## LiI (space group Fm-3m)
DFT-PBEsol results
calculated minimum vertical band gap: 4.360 eV
measured: band gap 6.0 eV

## Y4GaN5 (space group R-3m), on the lattice of Sc4GaN5
DFT-PBE results
calculated minimum vertical band gap: 0.537 eV